Hg2InBi5 [Cm] was studied in r²SCAN+rVV10, where its energy above hull (E_hull) equals 106 meV per atom, its cohesive energy equals 2.01 eV atom⁻¹, its density of states at the Fermi energy equals 0.37 per eV per atom, its unrenormalised electronic heat capacity coefficient equals 7.04 mJ/(mol K²), its ρ equals 10.77 g cm⁻³ and its formation energy per atom including spin-orbit coupling equals 0.084 eV atom⁻¹.
VFe2ZnN [P4/mmm] was studied in PBEsol+DMFT (remark: not the ground state), where its electronic heat capacity coefficient equals 46.860 mJ/(mol K²).